Formula  Symmetry  Method  Remark  Result
Mn1 Nb1 Se4  C2/m  r²SCAN+rVV10  -  elastic constant (C46) -10.0 GPa
Ag1 Ca1 S1 Se2 Y1  Cmcm  r2SCAN  -  elastic constant (C44) 4.6 GPa; elastic constant (C55) 25.6 GPa; elastic constant (C66) 31.3 GPa
Ba6GeO2  C2/m  r²SCAN+rVV10  elastically unstable  elastic constant (C11) 33.3 GPa; elastic constant (C12) 13.2 GPa; elastic constant (C13) 5.7 GPa; elastic constant (C22) 42.1 GPa; elastic constant (C23) 1.1 GPa; elastic constant (C33) 15.5 GPa
As4 Ge1 Sn1 Zn2  I-4  r2SCAN  -  elastic constant (C11) 101 GPa; elastic constant (C12) 47.8 GPa; elastic constant (C13) 48.2 GPa; elastic constant (C33) 102 GPa; elastic constant (C44) 51.1 GPa; elastic constant (C66) 50.3 GPa
Fe4 Ti5 W1  P4/mmm  r2SCAN  -  elastic constant (C11) 356 GPa; elastic constant (C12) 130 GPa; elastic constant (C13) 132 GPa; elastic constant (C33) 339 GPa; elastic constant (C44) 89.1 GPa; elastic constant (C66) 79.2 GPa
As5 I1 Te7  Cm  r²SCAN+rVV10  -  elastic constant (C11) 35.7 GPa; elastic constant (C12) 8.2 GPa; elastic constant (C13) 7.7 GPa; elastic constant (C22) 85.8 GPa; elastic constant (C23) 19.7 GPa; elastic constant (C33) 31.3 GPa
Co3 Zn1  P4/mmm  r2SCAN  -  elastic constant (C11) 330 GPa; elastic constant (C12) 57.0 GPa; elastic constant (C13) 150 GPa; elastic constant (C33) 225 GPa; elastic constant (C44) 132 GPa; elastic constant (C66) 55.7 GPa
O11 Sr3 Te4  P-1  r2SCAN  -  elastic constant (C11) 74.2 GPa; elastic constant (C12) 26.8 GPa; elastic constant (C13) 26.3 GPa; elastic constant (C22) 62.6 GPa; elastic constant (C23) 17.5 GPa; elastic constant (C33) 101 GPa